Simulation summary

LaFeBC (space group P4/nmm) was studied in DFT (r2SCAN), where its occupation n_5d per La atom equals 2.0, its band center ε_5d − E_F of occupied La states equals -3.07 eV, its occupation n_4f per La atom equals 0.2, its band center ε_4f − E_F of occupied La states equals -2.20 eV, its occupation n_3d per Fe atom equals 6.6 and its band center ε_3d − E_F of occupied Fe states equals -2.83 eV.
Within DFT (r2SCAN), La3InSn4 (space group Fmm2) is found to have an occupation n_5p per In atom of 1.9, a band center ε_5p − E_F of occupied In states of -2.67 eV, an occupation n_5s per Sn atom of 1.4, a band center ε_5s − E_F of occupied Sn states of -7.30 eV, an occupation n_5p per Sn atom of 2.6 and a band center ε_5p − E_F of occupied Sn states of -2.33 eV.
Within r²SCAN+U, Ca2FeO4 (space group I4_1/acd) is found to have an occupation n_3d per Fe atom of 5.6, a band center ε_3d − E_F of occupied Fe states of -6.40 eV, an occupation n_2p per O atom of 5.2 and a band center ε_2p − E_F of occupied O states of -3.00 eV.
Within r²SCAN+U+rVV10, Tl2PbMnBr6 (space group R-3) is found to have an occupation n_3d per Mn atom of 5.2, an occupied Mn 3d band centre relative to the VBM of -3.33 eV, an occupation n_4p per Br atom of 5.5 and an occupied Br 4p band centre relative to the VBM of -1.86 eV.
Within DFT (r2SCAN), CrAsTe (space group P213) is found to have an occupation n_5s per Te atom of 1.8, an occupied Te 5s band centre relative to the VBM of -11.24 eV, an occupation n_5p per Te atom of 4.2 and an occupied Te 5p band centre relative to the VBM of -2.95 eV.
Zr3GaC2 (space group P6_3/mmc) was studied in DFT (r2SCAN), where its occupation n_4d per Zr atom equals 2.8, its occupation n_4s per Ga atom equals 1.3, its band center ε_4s − E_F of occupied Ga states equals -5.63 eV, its occupation n_4p per Ga atom equals 2.2, its band center ε_4p − E_F of occupied Ga states equals -1.73 eV and its occupation n_2p per C atom equals 3.3.
SrIrPdGa2 (space group I-4m2) was studied in DFT (r2SCAN), where its occupation n_5d per Ir atom equals 8.2, its band center ε_5d − E_F of occupied Ir states equals -2.55 eV, its occupation n_4d per Pd atom equals 9.3, its band center ε_4d − E_F of occupied Pd states equals -3.54 eV, its occupation n_4s per Ga atom equals 1.3 and its band center ε_4s − E_F of occupied Ga states equals -6.72 eV.
Ba2Ag3GaGe4 (space group P-4m2) was studied in DFT (r2SCAN), where its occupation n_4p per Ga atom equals 2.2, its band center ε_4p − E_F of occupied Ga states equals -3.91 eV, its occupation n_4s per Ge atom equals 1.6, its band center ε_4s − E_F of occupied Ge states equals -8.19 eV, its occupation n_4p per Ge atom equals 3.2 and its band center ε_4p − E_F of occupied Ge states equals -2.50 eV.
La3Rh4Pb13 (space group Pm-3n) was studied in DFT (r2SCAN), where its occupation n_6s per Pb atom equals 1.6, its band center ε_6s − E_F of occupied Pb states equals -8.69 eV, its occupation n_6p per Pb atom equals 2.4 and its band center ε_6p − E_F of occupied Pb states equals -2.70 eV.
Within DFT (r2SCAN), CuAu5Zn6 (space group Immm) is found to have an occupation n_3d per Cu atom of 9.8, a band center ε_3d − E_F of occupied Cu states of -3.15 eV, an occupation n_5d per Au atom of 9.8, a band center ε_5d − E_F of occupied Au states of -5.23 eV, an occupation n_3d per Zn atom of 10 and a band center ε_3d − E_F of occupied Zn states of -7.91 eV.
Cs2LiH3 (space group Cmcm) was studied in DFT (r2SCAN), where its occupation n_5p per Cs atom equals 6.0, its occupied Cs 5p band centre relative to the VBM equals -8.04 eV, its occupation n_1s per H atom equals 1.6 and its occupied H 1s band centre relative to the VBM equals -0.52 eV.
Within DFT (r2SCAN), TiWNi6 (space group P-6m2) is found to have an occupation n_3d per Ti atom of 2.9, a band center ε_3d − E_F of occupied Ti states of -2.91 eV, an occupation n_5d per W atom of 5.1, a band center ε_5d − E_F of occupied W states of -3.71 eV, an occupation n_3d per Ni atom of 8.8 and a band center ε_3d − E_F of occupied Ni states of -2.45 eV.
ScCu5In7 (space group Imm2) was studied in DFT (r2SCAN), where its occupation n_3d per Sc atom equals 2.0, its band center ε_3d − E_F of occupied Sc states equals -1.69 eV, its occupation n_3d per Cu atom equals 9.7, its band center ε_3d − E_F of occupied Cu states equals -3.54 eV, its occupation n_5s per In atom equals 1.1 and its band center ε_5s − E_F of occupied In states equals -6.12 eV.
Within DFT (r2SCAN), ordered CuGeAs0.5P1.5 (space group C2) is found to have an occupation n_3d per Cu atom of 9.6, a band center ε_3d − E_F of occupied Cu states of -3.21 eV, an occupation n_4s per Ge atom of 1.3, a band center ε_4s − E_F of occupied Ge states of -9.55 eV, an occupation n_4p per Ge atom of 2.4 and an occupation n_4s per As atom of 1.7.
Within DFT (r2SCAN), In3Ga4 (space group I4/mmm) is found to have an occupation n_5s per In atom of 1.2, a band center ε_5s − E_F of occupied In states of -4.48 eV, an occupation n_5p per In atom of 1.7, a band center ε_5p − E_F of occupied In states of -3.95 eV, an occupation n_4s per Ga atom of 1.3 and a band center ε_4s − E_F of occupied Ga states of -5.15 eV.
Within DFT (r2SCAN), PdPtZn (space group Cmcm) is found to have an occupation n_4d per Pd atom of 9.4, a band center ε_4d − E_F of occupied Pd states of -2.78 eV, an occupation n_5d per Pt atom of 9.2, a band center ε_5d − E_F of occupied Pt states of -2.89 eV, an occupation n_3d per Zn atom of 10 and a band center ε_3d − E_F of occupied Zn states of -7.18 eV.
Within DFT (r2SCAN), YbPtSn (space group P-62m) is found to have an occupation n_5d per Yb atom of 1.9, a band center ε_5d − E_F of occupied Yb states of -3.66 eV, an occupation n_4f per Yb atom of 13.7, a band center ε_4f − E_F of occupied Yb states of -0.33 eV, an occupation n_5d per Pt atom of 9.0 and a band center ε_5d − E_F of occupied Pt states of -3.54 eV.
CaZnSiO4 (space group Cmcm) was studied in DFT (r2SCAN), where its occupation n_3d per Zn atom equals 9.9, its occupied Zn 3d band centre relative to the VBM equals -4.49 eV, its occupation n_3p per Si atom equals 0.9, its occupied Si 3p band centre relative to the VBM equals -3.96 eV, its occupation n_2p per O atom equals 5.3 and its occupied O 2p band centre relative to the VBM equals -2.39 eV.
Pd5Sb2Te2 (space group C2/m) was studied in DFT (r2SCAN), where its occupation n_4d per Pd atom equals 9.3, its band center ε_4d − E_F of occupied Pd states equals -3.26 eV, its occupation n_5s per Sb atom equals 1.7, its band center ε_5s − E_F of occupied Sb states equals -9.69 eV, its occupation n_5p per Sb atom equals 3.2 and its band center ε_5p − E_F of occupied Sb states equals -3.91 eV.
Within DFT (r2SCAN), Rh6PtSn (space group C2/m) is found to have an occupation n_4d per Rh atom of 8.2, a band center ε_4d − E_F of occupied Rh states of -2.83 eV, an occupation n_5d per Pt atom of 8.8, a band center ε_5d − E_F of occupied Pt states of -3.79 eV, an occupation n_5s per Sn atom of 1.3 and a band center ε_5s − E_F of occupied Sn states of -8.85 eV.
Within DFT (r2SCAN), CuSc5S4 (space group C2/m) is found to have an occupation n_3d per Cu atom of 9.6, a band center ε_3d − E_F of occupied Cu states of -3.50 eV, an occupation n_3d per Sc atom of 2.0, a band center ε_3d − E_F of occupied Sc states of -2.96 eV, an occupation n_3p per S atom of 4.8 and a band center ε_3p − E_F of occupied S states of -5.35 eV.
Within DFT (r2SCAN), BaPd2Ge (space group Pmmn) is found to have an occupation n_4p per Ge atom of 3.2 and a band center ε_4p − E_F of occupied Ge states of -3.09 eV.
Within DFT (r2SCAN), AuInGa4 (space group C2/m) is found to have an occupation n_5d per Au atom of 9.5, a band center ε_5d − E_F of occupied Au states of -5.45 eV, an occupation n_5s per In atom of 1.3, a band center ε_5s − E_F of occupied In states of -4.62 eV, an occupation n_5p per In atom of 1.6 and a band center ε_5p − E_F of occupied In states of -4.25 eV.
Within DFT (r2SCAN), MnFe2Co3Sn6 (space group P2/m) is found to have an occupation n_3d per Mn atom of 5.8, a band center ε_3d − E_F of occupied Mn states of -2.68 eV, an occupation n_3d per Fe atom of 6.8, a band center ε_3d − E_F of occupied Fe states of -2.91 eV, an occupation n_3d per Co atom of 7.9 and a band center ε_3d − E_F of occupied Co states of -2.25 eV.